Calculated properties

At the r2SCAN level, Zr3Cr2Ga6 in Pmmn shows a density of 7.02 g/cm³, an energy above competing phases of 27 meV/atom, a cohesive energy of 4.23 eV/atom and a states at Fermi level of 0.51 per eV per atom. At the BEEF-vdW level, a tetragonal Ba5Sr4Mg(1 0 1) slab in P4/mmm, #123 (12.9 Å thick layer) (remark: doubtful: it includes the strain energy of another functional's geometry) shows a surface energy of 0.43 J/m2. According to r2SCAN, tetragonal PrZnSbO in P4/nmm, #129 has a shear modulus of 27 GPa and a Young's modulus of 73 GPa. According to HSE06, monoclinic calcium metaphosphate in Cc, #9 has a theoretical least direct gap of 7.72 eV and a theoretical band gap with spin-orbit coupling of 7.69 eV. At the r²SCAN+rVV10 level, a V(Zn)^{×} center in monoclinic Ag2ZnSnSeS3 in Cm, #8 (at the Zn-rich extreme) shows a formation energy of 2.80 eV. At the r2SCAN level, MgZnS2 in I-42d shows an isochoric specific heat at 298 K of 0.576 J/(g K). At the PBE0 level, the Mg(Si)–F(O) pair in α-quartz silicon dioxide in P3221, #154 (remark: F_O–Mg_Si(-3) may not be converged; at or just beyond a band edge in HSE06) shows a transition level above valence band (-1/-3) of 8.20 eV and a transition level below conduction band (-1/-3) of 0.35 eV. At the r²SCAN+U shifted to the HSE06 gap level, CuCoO3 in R-3 shows a refractive index at long wavelengths of 3.18, an electronic permittivity of 10.1, a refractive index at 589 nm of 4.15, a birefringence at long wavelengths of 0.088, a birefringence at 589 nm of 0.210 and an onset of direct absorption at 1 per μm of 2.31 eV. According to r2SCAN, monoclinic Na3PuTi2S6 in C2/m, #12 has a sizes of spin moments (with spin-orbit coupling, Pu) of 4.36 μB, a sizes of spin moments (with spin-orbit coupling, Ti) of 0.87 μB and a net spin moment (with spin-orbit coupling) of 6.83 μB per formula unit. According to r²SCAN+rVV10, monoclinic TmPaSe4 in C2/m, #12 (remark: 4f levels left out) has a theoretical least direct gap of 1.18 eV, a theoretical band gap with spin-orbit coupling of 0.94 eV and a theoretical least direct gap with spin-orbit coupling of 0.99 eV. According to r2SCAN, tetragonal MnGaGe in P4/nmm, #129 has an absorption of a small sphere in water (400 to 700 nm) of 12 μm²/μm³ and an absorption of a small sphere in water (700 to 1350 nm) of 4.6 μm²/μm³. At the r²SCAN+rVV10 with HSE06 band edges level, an O(i) center in ilmenite-type TiSnO3 (remark: further charges may be stable) shows a transition level above valence band (0/-2) of 0.87 eV and a transition level below conduction band (0/-2) of 1.02 eV.